Calculated properties

HSE06 predicts that orthorhombic Pb₆WO₆(BO₃)₂ [Cmcm, orthorhombic] has a calculated energy gap of 3.2 eV.
HSE06 gives rhombohedral Ba₃W₂O₉ [R3̄m, rhombohedral] a calculated lowest direct band-gap energy E_dir of 4.228 eV.
r2SCAN predicts that hexagonal TmCuAl [P6̄2m, hexagonal] has an ωp (E ∥ a) of 4.0 eV and a ħω_p,c of 4.8 eV.
r2SCAN gives orthorhombic BaGdO₃ [Imma, orthorhombic] an average QTAIM atomic volume of Ba of 24.2 Å³, an average QTAIM atomic volume of Gd of 13.6 Å³ and an average QTAIM atomic volume of O of 15.3 Å³.
r2SCAN gives orthorhombic Eu₃Ge₅ [Cmcm, orthorhombic] (remark: the magnetic order is undecided) a net magnetization of 0.9 μ_B/atom.
HISS+SOC gives rhombohedral Cu₄C₄N₄Se₃S [R3m, rhombohedral] a calculated energy gap of 3.6 eV.
r2SCAN predicts that orthorhombic CaLuNi₂Al₄ [Amm2, orthorhombic] has an unscreened plasma energy of the conduction electrons of 4.24 eV, a smallest eigenvalue of the unscreened plasma frequency tensor of 3.66 eV, a lowest-energy plasmon of 14.59 eV, a plasmonic quality factor −ε1/ε2 at 633 nm of 0.02, a solar absorptance at zero transmittance of 42 % and a VLT (10 nm film) of 26 %.
r²SCAN+rVV10 predicts that monoclinic In₂Se₅ [C2, monoclinic] has a calculated energy gap of 1.4 eV.
r²SCAN+rVV10 gives monoclinic KCeSiS₄ [P2₁, monoclinic] a minimum Si–S interatomic distance of 2.10 Å, a minimum Ce–S interatomic distance of 2.85 Å and a minimum K–S interatomic distance of 3.23 Å.
r2SCAN predicts that tetragonal Th₂In [I4/mcm, tetragonal] has a 11 component of the elastic stiffness tensor in Voigt notation of 103 GPa, a 12 component of the elastic stiffness tensor in Voigt notation of 53.6 GPa, a 13 component of the elastic stiffness tensor in Voigt notation of 52.8 GPa, a 33 component of the elastic stiffness tensor in Voigt notation of 91.8 GPa, a 44 component of the elastic stiffness tensor in Voigt notation of 36.5 GPa and a 66 component of the elastic stiffness tensor in Voigt notation of 24.7 GPa.
rev-vdW-DF2 gives hexagonal Ti₂RhPtPb₂ [P6̄m2, hexagonal] a ΔEf of -0.2 eV per atom.
r2SCAN gives orthorhombic YCoGa [Pnma, orthorhombic] a minimum Co–Ga interatomic distance of 2.47 Å and a minimum Y–Co interatomic distance of 2.87 Å.
r2SCAN gives CaYCuTe2S [Cmcm] a strongest infrared line wavenumber of 228 1/cm, a band strength A of the most intense IR absorption of 420 km/mol, a sum of infrared (IR) band intensities of 2049 km/mol and a maximum polar-mode LO frequency ωLO of 273 1/cm.
r2SCAN gives trigonal Gd₂CF₂ [P3̄m1, trigonal] a largest atomic magnetic moment of 6.92 Bohr magnetons, a magnetization of 0.00 T and an energetic preference for ferromagnetism over the lowest-lying alternative ordering of -4 meV per magnetic atom.
HSE06 gives orthorhombic ZnSiN₂ a calculated energy gap of 4.9 eV.
PBEsol gives monoclinic SrLi₂GeS₂Se₂ [C2, monoclinic] (-2% (001) biaxial strain) a lowest zone-center optical phonon frequency (negative if imaginary) of 80.82 1/cm, a one-third of the trace of the high-frequency dielectric tensor of 5.772 and an orientationally averaged refractive index in the long-wavelength limit of 2.403.